According to r2SCAN, SnS2 in Fd-3m has a unit-cell volume of 1137 Å³ and a number of atoms in the cell of 48.